Within r²SCAN, a (111)-oriented surface of aluminium (Al) is found to have a vacuum work function of 4.09 eV. Experimentally, it has a work function of 4.3 eV (single crystal, (111) face). Rb2PtSeS [Imm2] was studied in r²SCAN+rVV10, where its K0 equals 38 GPa.